Simulation summary

formula; symmetry; theory; shear modulus [GPa]; Young modulus [GPa]
ZrNiAl; P-62m; PBE; 70; 180
NaGaMo2O8; P-3m1; r²SCAN; 26; 67
La3Ru2N6; I4/mmm; r²SCAN; 95.4; 246
CsNbB2O6; Pmn21; r²SCAN; 27; 71
GdPt3; Pm-3m; PBE; 66; 175
GdNi5H3; P31m; r²SCAN; 34; 95
PdCu4; I4/m; r²SCAN; 50; 137
AgBaSF; P4/nmm; r²SCAN; 27; 69